First-principles data

crystal; space group; system; method; result
Ba4Y2Fe2O11; Pmc21; -; r2SCAN+U; "electrons per atom (filled shells, O 2p) 5.1; band centre from the valence band top (filled shells, O 2p) -2.11 eV"
ordered KBr0.5Cl0.5; R-3m, No. 166; -; r2SCAN+rVV10; "mean Bader basin volume (K) 21.6 Å³; mean Bader basin volume (Br) 46.7 Å³; mean Bader basin volume (Cl) 40.2 Å³"
15R-SiC; -; -1.6% strain applied along the [11-20] axis; GGA-PBEsol; lowest optical phonon at the zone centre (negative if imaginary) 159.7 cm⁻¹
ScLi2IO6; R3, No. 146; scandium vacancy; r2SCAN with HSE06 band edges; "transition level above valence band (+2/+1) 1.39 eV; transition level below conduction band (+2/+1) 3.28 eV; transition level above valence band (+1/-2) 1.56 eV; transition level below conduction band (+1/-2) 3.11 eV; transition level above valence band (-2/-3) 1.78 eV; transition level below conduction band (-2/-3) 2.88 eV"